Simulation summary

Compound & Symmetry & System & Theory & Remark & Result \\
\hline
cubic BN & - & (Be_B + C_N) complex & hybrid DFT (HSE06) & shallow levels aren't counted & max. stable charge state 0 e; lower limit of the stable charge-state range -2 e \\
wurtzite GaN & - & (B_Ga + In_Ga) complex & hybrid DFT (HSE06) & shallow levels aren't counted & max. stable charge state 1 e; lower limit of the stable charge-state range 0 e \\
bixbyite In2O3 & - & (Ti_In + V_O) complex & hybrid DFT (HSE06) & shallow levels aren't counted & max. stable charge state 3 e; lower limit of the stable charge-state range 1 e \\
α-quartz O2Si & - & (C_Si + Zr_Si) complex & hybrid DFT (HSE06) & shallow levels aren't counted & max. stable charge state 1 e \\
monoclinic HfO2 & P21/c & (C_O + W_Hf) complex & hybrid DFT (HSE06) & the host may rearrange around C_O–W_Hf(+8); C_O–W_Hf(+8) may not be converged; C_O–W_Hf can rearrange into a lower defect; shallow levels aren't counted & max. stable charge state 8 e \\
diamond cubic Si & Fd-3m & Ga on Si's site next to Te on Si's site & hybrid DFT (HSE06) & shallow levels aren't counted & max. stable charge state 1 e; lower limit of the stable charge-state range 0 e \\
4H-CSi & P63mc & point defect Mg_Si & hybrid DFT (HSE06) & shallow levels aren't counted & max. stable charge state 1 e; lower limit of the stable charge-state range -2 e \\